First-principles data

r2SCAN+rVV10 with HSE06 band edges run on Bi2TeO6(010) covered by ZrRu(100) (remark: this method failed a lab check: a barrier's change between two metals on one substrate) finished: electron barrier = 0.625 eV, hole barrier = 2.34 eV
r2SCAN with HSE06 band edges run on Ba on CdSe(0001) (remark: this method failed a lab check: a barrier's change between two contacts on one III–V crystal; this method failed a lab check: a barrier's change between two nitrides or other such compounds on Si or Ge) finished: electron barrier = -0.444 eV, hole barrier = 1.86 eV